{"formula": "Na2Mn3O7", "sg": "P-1", "xc": "hybrid DFT (HSE06)", "cell volume [Å³]": 272.6, "number of formula units Z": 2, "volume per atom [Å³]": 11.36}